Within r2SCAN meta-GGA, Au<sub>8</sub>Cr [I4/mmm, #139] is found to have a magnetisation of 0.34 T and a spin polarisation at Fermi level of -18 %. A Sc substitutional on Mg (ScMg) in β-dimagnesium diphosphate [C2/m, #12] was studied in r²SCAN with HSE06 band edges, where its zero phonon line (hole capture at charge 0) equals 5.96 eV, its relaxation energy (hole capture at charge 0) equals 1.24 eV, its mean phonon energy (hole capture at charge 0) equals 83 meV, its lower bound on the Huang Rhys factor (hole capture at charge 0) equals 14.9, its classical barrier to nonradiative capture (hole capture at charge 0) equals 4.49 eV and its emission peak if radiative (hole capture at charge 0) equals 4.72 eV. Within r2SCAN meta-GGA, GaNi<sub>3</sub>Y<sub>2</sub>Si<sub>4</sub> [P-4m2, #115] is found to have a volume of 15 Å³/atom. SrAgSF [P4/nmm] was studied in HSE06 hybrid DFT, where its calculated least direct gap equals 2.32 eV and its calculated band gap with spin-orbit coupling equals 2.31 eV. SrSnO<sub>3</sub> (strontium tin oxide) [P2<sub>1</sub>/m, #11] was studied in r2SCAN meta-GGA, where its energy above hull equals 153 meV/atom, its cohesive energy equals 5.04 eV/atom, its density equals 5.06 g/cm³ and its formation energy with spin-orbit coupling equals -2.325 eV/atom. Measurements on SrSnO3 (perovskite, Pnma) find a density of 6.434 g/cm³ (from unit-cell volume). Within r²SCAN+rVV10, InAsSe [Pnma, #62] is found to have a nearest neighbours (As–As) of 2.57 Å, a nearest neighbours (In–As) of 2.60 Å and a nearest neighbours (In–Se) of 2.62 Å. C<sub>5</sub>H<sub>4</sub>BF<sub>3</sub>N<sub>2</sub>O<sub>3</sub> [Pca2<sub>1</sub>, #29] was studied in r²SCAN+rVV10, where its energy above hull equals 459 meV/atom, its cohesive energy equals 4.94 eV/atom and its density equals 1.79 g/cm³. Within r2SCAN meta-GGA, Zn<sub>3</sub>PtPd<sub>2</sub> [P4/mmm, #123] (remark: metallic, and in good metals electrons carry most of the heat) is found to have a bulk over shear modulus of 2.58, a longitudinal sound speed of 4.68 km/s, a transverse sound speed of 2.37 km/s, a mean sound speed of 2.65 km/s, a Debye temperature of 328 K and a minimum lattice thermal conductivity of 0.90 W/(m K).